Computed values

Q: What does PET-OMAD-S (machine-learned potential) give for Li$_2$HgBr$_4$ (#39)?
A: The volume is 28.4 Å^3/atom.

Q: What does r²SCAN+U give for CuPdP$_2$O$_7$ (#15)?
A: The magnetic moment is 0.09 μB per atom.

Task: estimate the HSE06 result for Ge2TeS (P21/m).
Answer: computed band gap 0.86 eV

Task: estimate the r²SCAN result for Hf$_2$CrB$_6$ (#191).
Answer: ε$_2$^inter(3 eV) 14 and ε$_2$^inter(5 eV) 9.9

Task: estimate the r²SCAN result for Sc2MgMn (P4/mmm).
Answer: V$_{zz}$ at the Sc nucleus 0.42 ×10²¹ V/m², η$_Q$(Sc) 0.00, size of the Sc NMR quadrupolar coupling C$_Q$ 2.25 MHz, highest-frequency Sc NQR line 0.482 MHz, V$_{zz}$ at the Mg nucleus 0.01 ×10²¹ V/m² and V$_{zz}$ at the Mn nucleus 0.70 ×10²¹ V/m²

Q: What does Meep, on r²SCAN+rVV10 with the gap of HSE06 give for Li$_3$TaSb$_8$O$_{16}$ (#21)?
A: The wire-grid polarisation extinction ratio for 193 nm light is 38.4 dB and the transmittance of the wire-grid polariser at a wavelength of 193 nm is 27 %.

Task: estimate the GW (G0W0@HSE06) result for ScN (#136).
Answer: E$_{onset}$ (α = 10 μm⁻¹) 4.592 eV, reflectivity at 589 nm 16.53 %, optical constant n at 589 nm 2.370, Im(ñ) at 589 nm 0.000, optical constant n at 193 nm 2.920 and Im(ñ) at 193 nm 1.591
As measured, ScN (Fm-3m) has a refractive index of 2.46.

Task: estimate the r²SCAN result for CrMnAs$_2$ (#164).
Answer: chromium site moment 3.15 Bohr magnetons, manganese site moment 3.84 Bohr magnetons and arsenic site moment -0.20 Bohr magnetons

Task: estimate the r²SCAN result for YMg$_4$Pt$_{15}$ (#123).
Answer: reflectance at 450 nm 64 %, reflectance at 550 nm 64 %, reflectance at 633 nm 58 % and reflectance at 650 nm 58 %

Q: What does HSE06 give for Sb$_{\mathrm{W}}$ in WO$_3$ (#14)?
A: The (0/−1) thermodynamic transition level above the valence band edge is 0.93 eV and the (0/−1) thermodynamic transition level below the conduction band edge is 2.14 eV.

Q: What does r²SCAN give for recoil-free γ-ray resonance absorption by neptunium-237 in Cs$_2$Rb$_3$NpO$_6$ (#12)?
A: The δ$_{IS}$ (Np, rel. to NpAl$_2$) is -80 mm/s, the quadrupole coupling eQV_zz at the Np site is -11.14 mm/s, the V$_{zz}$ at the Np nucleus is -5.69 ×10²¹ V/m² and the η$_Q$(Np) is 0.08.

Task: estimate the r²SCAN result for ScAlF$_6$ (#225).
Answer: electron occupation of the 3d subshell per scandium atom 1.0, normalized first moment of the occupied Sc 3d projected density of states about the VBM -2.42 eV, electron occupation of the 3p subshell per aluminum atom 0.5, normalized first moment of the occupied Al 3p projected density of states about the VBM -3.16 eV, electron occupation of the 2p subshell per fluorine atom 5.6 and normalized first moment of the occupied F 2p projected density of states about the VBM -1.69 eV